Calculated properties

Task: estimate the vdW-DF-C09 result for hexagonal diamond tin.
Answer: cell volume 142.5 Å³ and number of atoms in the cell 4

Task: estimate the PET-MAD-S 1.6+D3(BJ) (machine-learned potential) result for tetragonal F3Li2Rb (I4/mmm).
Answer: cell volume 142.7 Å³, number of formula units Z 2 and volume per atom 11.89 Å³

Task: estimate the PET-OMat-S (machine-learned potential) result for cubic RuTi3 (Fm-3m).
Answer: cell volume (16 atoms) 250.3 Å³

Task: estimate the r2SCAN+rVV10 result for orthorhombic CuInNpSe3 (Cmcm).
Answer: cell volume (24 atoms) 605.3 Å³ and volume per atom 25.22 Å³

Q: What does r2SCAN+U give for Ni4B2S6O25 (P-3)?
A: The cell volume (Z = 1) is 408.1 Å³.

Q: What does GGA-PBEsol give for monoclinic Co2FePd (P2_1/m)?
A: The cell volume (8 atoms) is 94.36 Å³ and the volume per atom is 11.79 Å³.

Q: What does HSE12s give for V3In (Cmmm)?
A: The cell volume (8 atoms) is 121.3 Å³ and the volume per atom is 15.16 Å³.

Task: estimate the r2SCAN+U result for rhombohedral AsKNiO4 (R-3).
Answer: cell volume (hexagonal axes, 42 atoms) 618.2 Å³ and volume per atom 14.72 Å³

Task: estimate the r²SCAN result for orthorhombic cadmium orthosilicate (Pbam).
Answer: cell volume (Z = 2) 150.8 Å³

Task: estimate the r2SCAN+rVV10 result for B2 IrLu.
Answer: cell volume 36.62 Å³ and number of atoms in the cell 2

Q: What does HSE give for monoclinic CdO2Sr2Te2Zn (Cm)?
A: The cell volume is 402.1 Å³, the number of formula units Z is 2 and the volume per atom is 25.13 Å³.

Q: What does GGA-PBEsol give for BaSr3Te4 (Cmmm)?
A: The cell volume (16 atoms) is 600.0 Å³ and the volume per atom is 37.50 Å³.

Task: estimate the revPBE+D3 result for reedmergnerite (BNaO8Si3).
Answer: cell volume (26 atoms) 296.7 Å³ and volume per atom 11.41 Å³

Task: estimate the GGA-PBEsol result for Hf2N (P-3m1).
Answer: cell volume (Z = 1) 45.64 Å³

Task: estimate the r2SCAN+U result for orthorhombic CuMo11O48Ta12 (Fmm2).
Answer: cell volume 3436 Å³ and number of formula units Z 4

Q: What does PET-MAD-S 1.6 (machine-learned potential) give for tetragonal InLi2 (I4/mmm)?
A: The cell volume is 110.4 Å³ and the number of formula units Z is 2.

Task: estimate the r²SCAN result for hexagonal LaPd5 (P6/mmm).
Answer: cell volume 110.6 Å³ and number of atoms in the cell 6

Task: estimate the LDA result for wurtzite indium antimonide.
Answer: cell volume 135.9 Å³ and number of formula units Z 2

Q: What does GGA-PBEsol give for tetragonal InRh2V2 (I4/mmm)?
A: The cell volume is 145.2 Å³ and the number of formula units Z is 2.

Task: estimate the PET-OMat-S (machine-learned potential) result for Ti2Pt2GeSi (R3m).
Answer: cell volume (hexagonal axes) 314.7 Å³ and number of formula units Z 3

Q: What does MACE-MPA-0 (machine-learned potential) give for Sc5SbSe4 (Immm)?
A: The cell volume is 429.4 Å³, the number of atoms in the cell is 20 and the volume per atom is 21.47 Å³.

Task: estimate the r2SCAN+rVV10 result for cubic perovskite potassium magnesium chloride.
Answer: cell volume (Z = 1) 120.2 Å³

Task: estimate the r²SCAN result for monoclinic Ga6La4O15 (Cm).
Answer: cell volume 674.0 Å³, number of atoms in the cell 50 and volume per atom 13.48 Å³

Task: estimate the GGA-PBEsol result for rhombohedral Au3Bi2KRb2 (R-3m).
Answer: cell volume (hexagonal axes, Z = 3) 772.7 Å³